Simulation summary

DFT-r2SCAN gives YKP4O12 (P21) (remark: signs depend on the cell's orientation) a piezoelectric stress coefficient (e34) of -0.10 C/m² and a piezoelectric stress coefficient (e36) of -0.07 C/m².
r2SCAN+U and HSE06 predicts that MnNa2GeO4 (Pc) (remark: signs depend on the cell's orientation) has a piezoelectric stress coefficient (e11) of -0.90 C/m², a piezoelectric stress coefficient (e12) of 0.37 C/m², a piezoelectric stress coefficient (e13) of 0.45 C/m², a piezoelectric stress coefficient (e15) of 0.01 C/m², a piezoelectric stress coefficient (e24) of 0.01 C/m² and a piezoelectric stress coefficient (e26) of 0.30 C/m².
DFT-r2SCAN predicts that GaZn2SbO6 (R3) (remark: signs depend on the cell's orientation) has a piezoelectric stress coefficient (e11) of -0.11 C/m², a piezoelectric stress coefficient (e14) of 0.02 C/m², a piezoelectric stress coefficient (e15) of -0.17 C/m², a piezoelectric stress coefficient (e22) of 0.05 C/m², a piezoelectric stress coefficient (e31) of -0.17 C/m² and a piezoelectric stress coefficient (e33) of 0.67 C/m².
DFT-r2SCAN gives Bi6ZrO8(PO4)2 (C2) (remark: signs depend on the cell's orientation) a piezoelectric stress coefficient (e14) of 0.18 C/m², a piezoelectric stress coefficient (e16) of 0.20 C/m², a piezoelectric stress coefficient (e21) of 0.98 C/m², a piezoelectric stress coefficient (e22) of 1.65 C/m², a piezoelectric stress coefficient (e23) of 0.60 C/m² and a piezoelectric stress coefficient (e25) of -0.49 C/m².
DFT-r2SCAN gives Ca2BiVO6 (Cmc21) (remark: signs depend on the cell's orientation) a piezoelectric stress coefficient (e15) of 0.02 C/m², a piezoelectric stress coefficient (e24) of -0.10 C/m², a piezoelectric stress coefficient (e31) of 0.11 C/m², a piezoelectric stress coefficient (e32) of 0.49 C/m² and a piezoelectric stress coefficient (e33) of 0.00 C/m².
r2SCAN+rVV10 and r2SCAN gives CuGaTeSe (Cc) (remark: signs depend on the cell's orientation) a piezoelectric stress coefficient (e31) of 0.07 C/m², a piezoelectric stress coefficient (e32) of -0.06 C/m², a piezoelectric stress coefficient (e33) of 0.00 C/m² and a piezoelectric stress coefficient (e35) of -0.01 C/m².
DFT-r2SCAN gives Pb4ZrTi3O12 (I4mm) (remark: signs depend on the cell's orientation) a piezoelectric stress coefficient (e15) of -4.79 C/m², a piezoelectric stress coefficient (e31) of -1.13 C/m² and a piezoelectric stress coefficient (e33) of -3.11 C/m².
DFT-r2SCAN gives beta-Li3PO4 (Pmn21) (remark: signs depend on the cell's orientation) a piezoelectric stress coefficient (e15) of -0.22 C/m², a piezoelectric stress coefficient (e24) of -0.22 C/m², a piezoelectric stress coefficient (e31) of -0.33 C/m², a piezoelectric stress coefficient (e32) of -0.32 C/m² and a piezoelectric stress coefficient (e33) of 0.64 C/m².
DFT-r2SCAN predicts that ZnTlPO4 (P21) (remark: signs depend on the cell's orientation) has a piezoelectric stress coefficient (e14) of 0.03 C/m², a piezoelectric stress coefficient (e16) of -0.16 C/m², a piezoelectric stress coefficient (e21) of 0.23 C/m², a piezoelectric stress coefficient (e22) of 0.50 C/m², a piezoelectric stress coefficient (e23) of -0.07 C/m² and a piezoelectric stress coefficient (e25) of 0.05 C/m².
DFT-r2SCAN gives ordered PbZr0.8Ti0.2O3 (Cm) (remark: signs depend on the cell's orientation) a piezoelectric stress coefficient (e11) of 3.04 C/m², a piezoelectric stress coefficient (e12) of 1.57 C/m², a piezoelectric stress coefficient (e13) of -0.83 C/m², a piezoelectric stress coefficient (e15) of 0.49 C/m², a piezoelectric stress coefficient (e24) of -1.44 C/m² and a piezoelectric stress coefficient (e26) of 3.91 C/m².
DFT-r2SCAN gives ordered Sn0.25Ge0.5Si0.25 (I-42d) (remark: signs depend on the cell's orientation) a piezoelectric stress coefficient (e14) of 0.00 C/m² and a piezoelectric stress coefficient (e36) of -0.04 C/m².
DFT-r2SCAN predicts that NiSi3P4 (I-42m) (remark: signs depend on the cell's orientation) has a piezoelectric stress coefficient (e14) of -0.58 C/m² and a piezoelectric stress coefficient (e36) of -0.64 C/m².